First-principles data

Within optB86b-vdW, trigonal K13Cu15Te14 [#143] is found to have a unit cell volume (42 atoms) of 1190 Å³. trigonal Hf6C2N3 [#162] was studied in DFT (r2SCAN), where its unit cell volume equals 142.9 Å³ and its number of atoms in the cell equals 11.